Within DFT-r2SCAN, PtPd5 (P-6m2) is found to have a theoretical band gap of 0.00 eV.